First-principles data

r2SCAN+rVV10 run on RuTa4 (space group #87) finished: volume of the conventional unit cell (Z = 2) = 168.7 Å³
HSE06 hybrid DFT run on La2OSe2 (space group P21/c) finished: cell volume V = 492.2 Å³, number of formula units Z = 4
DFT (PBEsol) run on CdSSeZn (space group #156) finished: unit cell volume = 188.3 Å³, number of formula units Z = 2
DFT-LDA run on S3SnTaTe (space group #156) finished: cell volume (6 atoms) = 127.3 Å³
DFT (PBE) run on Al3Li (space group #139) finished: volume of the unit cell = 131.1 Å³, number of atoms in the cell = 8
DFT-LDA run on Pb3NSb (space group Pm-3m) finished: conventional cell volume = 126.5 Å³, number of formula units Z = 1
r2SCAN meta-GGA run on CaMgO4 (space group #14) finished: unit cell volume = 133.1 Å³, number of formula units Z = 2
PET-OMat-S (machine-learned potential) run on K6H4IBr (space group C2/m) finished: conventional cell volume = 710.8 Å³, number of atoms in the cell = 24
r2SCAN+rVV10 run on CsF3Tl (space group #12) finished: cell volume (Z = 4) = 424.4 Å³
PET-OMat-S (machine-learned potential) run on Al2CoTa (space group #69) finished: cell volume V = 237.1 Å³, number of formula units Z = 4
r2SCAN meta-GGA run on GaSmZn (space group #194) finished: cell volume (Z = 2) = 126.5 Å³
r2SCAN+rVV10 run on ClGeH3 (space group #36) finished: cell volume V (Z = 4) = 312.0 Å³